First-principles data

crystal  symmetry  theory  wavelength at the reflectance minimum [nm]  dip reflectance [%]
Zr2V3Mn  R-3m  r2SCAN meta-GGA  410  52
BaCu3  #194  r2SCAN meta-GGA  390  46
Na2RaSn  #59  r2SCAN meta-GGA  470  46
Co2Al2Si  #164  r2SCAN meta-GGA  440  30
MgTaN2  #141  r2SCAN meta-GGA  480  17
LaNiP2  #119  r2SCAN meta-GGA  560  36
Ti5TaCo4  #123  r2SCAN meta-GGA  660  49
Ba2ZnSi  #11  r2SCAN meta-GGA  600  37
CaMgAu2Ga2  #164  r2SCAN meta-GGA  460  45
CaYAu2  #123  r2SCAN meta-GGA  480  28
Cu3Te2S  #63  r2SCAN meta-GGA  440  24
Ba3Cu2Zn  #123  r2SCAN meta-GGA  600  29
Ti3Ta  #25  r2SCAN meta-GGA  420  52
Ti3AuC  Pm-3m  r2SCAN meta-GGA  450  43
TiTaB  #63  r2SCAN meta-GGA  440  45
LaRh3C  #221  r2SCAN meta-GGA  440  39